At the DFT-r2SCAN level, Ti 2p in omega-phase titanium (reference: titanium, in space group 194) shows a binding energy from the Fermi level of 453.65 eV, a binding energy shift of -0.15 eV, an initial state part of the shift of -0.19 eV and a screening part of the shift of 0.04 eV. At the DFT-r2SCAN level, Co 2p in D03 Fe₃Co [Fm3̄m] (reference: CoTe2, in space group 164) shows a binding energy from the Fermi level of 778.74 eV, a binding energy shift of 0.68 eV, an initial state part of the shift of 0.77 eV and a screening part of the shift of -0.09 eV. At the DFT-r2SCAN level, Ni 2p in tetragonal TiNiIrZn [I4̄m2] (reference: NiAl, in space group 221) shows a binding energy from the Fermi level of 852.59 eV, a binding energy shift of -0.21 eV, an initial state part of the shift of 0.03 eV and a screening part of the shift of -0.24 eV. At the DFT-r2SCAN level, N 1s in tetragonal TiTaN₂ [P4/mmm] (reference: TiN, in space group 225) shows a binding energy from the Fermi level of 397.90 eV, a binding energy shift of 0.73 eV, an initial state part of the shift of 0.72 eV and a screening part of the shift of 0.01 eV. At the DFT-r2SCAN level, Au 4f in tetragonal Nb₃Au₂ [I4/mmm] (reference: gold, in space group 225) shows a binding energy from the Fermi level of 84.63 eV, a binding energy shift of 0.63 eV, an initial state part of the shift of 0.73 eV and a screening part of the shift of -0.09 eV. At the DFT-r2SCAN level, Sb 3d in tetragonal Nb₅Sb₄ [I4/m] (reference: antimony, in space group 166) shows a binding energy from the Fermi level of 527.50 eV, a binding energy shift of -0.70 eV, an initial state part of the shift of -0.87 eV and a screening part of the shift of 0.17 eV.